| Compound | Symmetry | Method | Volume of the unit cell [Å³] | Number of formula units Z |
|---|---|---|---|---|
| LaCuO2 | P63/mmc | DFT-HSE06 | 144.3 | 2 |